r2SCAN predicts that Ti4Ge2CN (#164) has a mean Bader charge on titanium atoms of 1.51 e, a mean Bader charge on germanium atoms of -1.06 e, a mean Bader charge on carbon atoms of -2.03 e and a mean Bader charge on nitrogen atoms of -1.91 e.
Boltzmann equation in r²SCAN+U, with Rb's mass set to 39.1 predicts that RbMnIO6 (#149) (temperature: 300, mass of: Rb, mass: 39.1) (remark: without scattering by spins) has a r2SCAN+U phonon thermal conductivity in the b direction at 300 K from the Boltzmann transport equation with one element's atomic mass changed of 10.88 W m-1 K-1 and a κL along c at 300 K (r2SCAN+U BTE, modified mass for one element) of 1.59 W m-1 K-1.